DFT results

LuSeO₃F in P2₁/m, native O interstitial (Oᵢ), in the growth that favours it most | r2SCAN with HSE06 band edges | formation energy with Fermi level at valence band top (charge +2): 1.47 eV | formation energy with Fermi level at valence band top (charge +1): 1.80 eV | formation energy with Fermi level at valence band top (charge 0): 1.33 eV | formation energy with Fermi level at valence band top (charge -1): 4.33 eV
GdTlFr₂F₆ in Fm3̄m | r2SCAN meta-GGA | effective density of valence states at 300 K: 4.8e+19 per cm³ | distance to the next valence band of its spin: 1.27 eV | distance to the valence top of the other spin: 0.14 eV
SnZnRhLi in F4̄3m | r2SCAN meta-GGA | unscreened plasma energy of free electrons: 7.26 eV | lowest plasmon: 12.86 eV | plasmonic quality −ε1/ε2 at 633 nm: 0.08 | sunlight absorbed by an opaque piece: 33 % | daylight through a 10 nm film: 43 % | mean interband ε2 from 800 to 2500 nm: 10
Pd₃Co₂(011̄2) in R3̄m | r2SCAN meta-GGA | surface energy: 1.60 J/m²
MgPb₂CaO₆ in R3 | HSE06 hybrid DFT | calculated band gap: 1.92 eV
Cd₂BeSTe₂ in Cm | PET-OMAD-S (machine-learned potential) | formation energy: -0.47 eV per atom
Mn₂La₃N₅ in Immm | r2SCAN meta-GGA | resistivity times mean free path along worst axis: 185 ×10⁻¹⁶ Ω m²
BSi₂As in I4̄2d, -0.5% biaxial strain in the (100) plane | r2SCAN meta-GGA | lowest optical phonon at the zone centre (negative if imaginary): 157.9 cm⁻¹
Ba₂NpO₁₀P₂ in C2/m | r2SCAN+U | calculated least direct gap: 2.24 eV | calculated band gap with spin-orbit coupling: 1.79 eV
C₁₂H₁₅ClN₂OS in P1̄ | r2SCAN+rVV10 shifted to the HSE06 gap | onset of direct absorption at 1 per μm: 4.54 eV | calculated onset above band gap: 0.17 eV | onset of direct absorption at 10 per μm: 5.17 eV | direct absorption at 589 nm: 0.00 per μm | efficiency of an ideal solar cell 0.5 μm thick by direct absorption: 0.0 %
RuKRb₂OF₅ in I4mm | r2SCAN meta-GGA | field gradient Vzz (O): 4.30 ×10²¹ V/m² | field gradient's asymmetry (O): 0.00 | quadrupole coupling size (O): 2.66 MHz | highest NQR line (O): 0.799 MHz
CuScGe(213̄1) in P6̄2m | r2SCAN meta-GGA | surface energy: 1.60 J/m²
Ti₂Nb₂C₃ in R3m, on the lattice of Nb2V2C3 | DFT (PBEsol) | density of states within about 0.2 eV of the Fermi level: 0.449 states/eV per atom
Ga₂GeSe in I4̄2d | HSE06 hybrid DFT | calculated band gap: 1.11 eV
PdY₄TeSe₂ in P2/m | r2SCAN+rVV10 | unscreened plasma energy of free electrons: 3.00 eV | least unscreened plasma energy over polarisations: 2.45 eV | lowest plasmon: 15.20 eV | sunlight absorbed by an opaque piece: 55 % | daylight through a 10 nm film: 53 % | width of hyperbolic range: 0.00 eV
HfTi3Nb in P-1 | r2SCAN meta-GGA | electrons per atom (filled shells, Hf 5d): 3.2 | band centre from the Fermi level (filled shells, Hf 5d): -1.69 eV | electrons per atom (filled shells, Ti 3d): 2.9 | band centre from the Fermi level (filled shells, Ti 3d): -1.30 eV | electrons per atom (filled shells, Nb 4d): 4.4 | band centre from the Fermi level (filled shells, Nb 4d): -1.67 eV